DFT results

Formula; Symmetry; Case; Theory; Remark; Result
AlSiP3; Pnma; electrons; HSE06 + spin-orbit coupling; -; "largest ratio of power factor to scattering time at room temperature 4.7 ×10¹⁰ W/(m K² s); largest ratio of power factor to scattering time at 600 K 13 ×10¹⁰ W/(m K² s); largest ratio of power factor to scattering time at 900 K 23 ×10¹⁰ W/(m K² s)"
Ba3Tl2P4; C2/c; -; GGA-PBEsol; -; hole effective mass (harmonic mean over directions) 0.305 mₑ
Zr₉S₂(101)/tetragonal BaTiO₃(210) contact; -; -; r²SCAN+rVV10 with HSE06 band edges; this method failed a lab check: a barrier's change between two metals on one substrate; "φ_Bn 0.03 eV; φ_Bp 3.25 eV"
Ba₂CuAgO₈; P1; -; HSE06 hybrid DFT; doubtful: two programs disagree under PBEsol; lattice parameter c 6.478 Å
RuIr; I4₁/amd; Ir-site Pt (Pt_Ir), 1 in 16; r2SCAN meta-GGA; -; "unit-cell edge length a 3.822 Å; lattice parameter c 7.639 Å; ⟨d⟩ from the doped site to its 12 NNs 2.718 Å; change in cell volume per atom 0.188 %"
CsRbGeI4; I4mm; -; r²SCAN+rVV10 shifted to the HSE06 gap; -; "calculated offset of the absorption onset above the band gap 0.00 eV; direct absorption edge (α = 10 μm⁻¹) 1.74 eV; α_direct at λ = 589 nm 15 per μm; limiting efficiency of a 0.5-micrometre-thick solar cell based on the direct absorption spectrum 33.3 %"
TiTe₂(0001) on a BeTe(110) substrate; -; -; r²SCAN+rVV10; -; "shortest interatomic distance across the interface 3.87 Å; interface dipole 0.191 eV"
P6/mmm ThNi2(10-11) on Cmcm CrB(010); -; -; r²SCAN+rVV10; -; "ideal work of separation (W_sep) 4.03 J m-2; shortest interatomic distance across the interface 2.12 Å; contact potential difference Φ(ThNi₂) − Φ(CrB) -0.82 eV"
La2ZrTiIr2; Ibam; -; r2SCAN meta-GGA; -; "interband imaginary permittivity ε″ at 3 eV 16; interband imaginary permittivity ε″ at 5 eV 11"
K₃Ac₂BiO₆; C2/m; -; r2SCAN meta-GGA; -; conduction-band effective mass 5.90 mₑ
In₆PAs₅; C222; -; GFN1-xTB (tight binding); -; Debye temperature Θ_D from the average sound velocity 185.2 K
ScPSe4; P-1; -; r²SCAN + spin-orbit coupling; The undoped crystal's own electrons and holes change the coefficient by 10 μV/K or more up to 10¹⁸ per cm³ at 900 K, and the second set's often at heavier doping and lower temperature too. Those values hang on the gap, and on giving electrons and holes the same relaxation time. r2SCAN usually makes a gap too narrow. HSE06 gives these bands a gap of 1.72 eV; "intrinsic carrier conc. (T = 600 K) 2.1e+15 cm⁻³; intrinsic carrier conc. (T = 900 K) 1.8e+17 cm⁻³"
Mg₆SeS₅; C2/m; conduction-band electrons; HSE06 + spin-orbit coupling; -; "thermoelectric power at room temperature and a carrier density of 1e+18 cm⁻³ -449 μV/K; thermoelectric power at room temperature and a carrier density of 1e+19 cm⁻³ -255 μV/K; thermoelectric power at room temperature and a carrier density of 1e+20 cm⁻³ -93 μV/K; thermoelectric power at room temperature and a carrier density of 1e+21 cm⁻³ -25 μV/K"
Pt₅InSi; P4/mmm; -; r2SCAN meta-GGA; -; formation energy from the elements -0.60 eV atom⁻¹
Rb2Rh2USe6; C2/m; -; r²SCAN+rVV10; -; U spin moment magnitude (with SOC) 1.72 Bohr magnetons
orthorhombic LiO₂; -; -; r²SCAN and HSE06; -; highest LO frequency of the IR-active modes 577 1/cm
corundum-type Mg₄Ta₂O₉ (101̄0) surface; -; Mg₂O₂-terminated, with O beneath, from the bulk band edges; r2SCAN meta-GGA; -; surface ionisation energy 6.38 eV
BaTaSbO₆; P3̄1c; conduction-band electrons; HSE06 + spin-orbit coupling; -; "largest ratio of power factor to scattering time at room temperature 9.8 ×10¹⁰ W/(m K² s); largest ratio of power factor to scattering time at 600 K 19 ×10¹⁰ W/(m K² s); largest ratio of power factor to scattering time at 900 K 27 ×10¹⁰ W/(m K² s)"
Mo₃VS₆Se₂; Cm; neutral missing Mo atom (Va_Mo) (next to 2 S and 4 Se), 24-atom cell; r²SCAN+D3(BJ); doubtful: the cell, or its vacuum, may be too small for this result; "mean radial shift ⟨Δr⟩ of the defect's first neighbours (negative if inward) 0.015 Å; maximum host-atom displacement Δr_max 0.486 Å"
Pb₃ZrTi₂O₉; Cm; Pb-on-Zr antisite (Pb_Zr), in the growth that favours it most; r²SCAN with HSE06 band edges; -; "energy of formation for net charge -1 with the electron chemical potential at the VBM 3.01 eV; energy of formation for net charge -2 with the electron chemical potential at the VBM 4.54 eV"
Rb₃AcPu₂Te₆; C2/m; -; r²SCAN+rVV10; -; formation energy from the elements -1.55 eV atom⁻¹
Li(110) on an A15 W(110) substrate, lattice match 2; -; -; r²SCAN+rVV10; -; "ideal work of separation (W_sep) 2.49 J m-2; shortest interatomic distance across the interface 2.62 Å; contact potential difference Φ(Li) − Φ(W) -1.54 eV"
BaPdGa₄; Pmma; -; r2SCAN meta-GGA; -; "Drude plasma frequency 4.35 eV; RMS Fermi velocity 7.37 ×10⁵ m/s; bulk resistivity × electron mean free path 20.0 ×10⁻¹⁶ Ω m²; ħω_p,min 3.89 eV; ω_p,max 4.81 eV; ρλ along the most favorable axis 17.2 ×10⁻¹⁶ Ω m²"
LiMn4N4; I4/m; u: 5.8, double counting: following, bands: r2scan, kelvin: 600; r²SCAN+DMFT at 600 K with U = 5.8 eV, paramagnetic; -; "DMFT bandgap E_g in the PM phase 0.0 eV; largest long-time local moment (z component, paramagnetic DMFT) 1.41 Bohr magnetons; largest unscreened (instantaneous) local moment along one axis within DMFT 2.45 Bohr magnetons"
CsAcO₂; R3̄m; -; r2SCAN meta-GGA; -; "NN Ac–O separation 2.56 Å; NN Cs–O separation 3.19 Å"
YBiAl2O6; Pmc21; (100) surface; r2SCAN meta-GGA; -; surface ionisation energy 5.03 eV
La₂Zn₄Ga₃Si; P4̄m2; -; r2SCAN meta-GGA; metallic, and in good metals electrons carry most of the heat; "longitudinal elastic wave velocity (v_l) 4.47 km/s; S-wave velocity V_S 2.44 km/s; average sound velocity 2.72 km/s; T_Debye 302 K; κ_ph,min 0.72 W/m·K"
Li₂RhF₆; P4₂/mnm; neutral missing F atom (v_F), site 8j at 0.3 0.3 0.34, F-rich; r2SCAN meta-GGA; -; "formation energy before relaxation 3.62 eV; net magnetic moment change Δμ -1 Bohr magnetons"
MnVF₄; P2₁/c; -; r²SCAN+U; -; conduction-band effective mass 0.58 mₑ
WTiCN; R3m; at 7.5 GPa; PET-OMat-S (machine-learned potential); without LO-TO splitting; ω_max(Γ) 722 1/cm
AgTiTeO₆; C2/c; -; r2SCAN meta-GGA; -; "F_vib(50 K) 70 meV/atom; F_vib(100 K) 68 meV/atom; F_vib(200 K) 59 meV/atom; F_vib(298 K) 43 meV/atom; F_vib(600 K) -41 meV/atom; F_vib(1000 K) -207 meV/atom"
Ta₂Al₃; Fdd2; -; r2SCAN meta-GGA; -; "lightness (L*) 75; a* (CIELAB colour) 1; CIE 1976 b* coordinate 1; CIELAB chroma C* 1"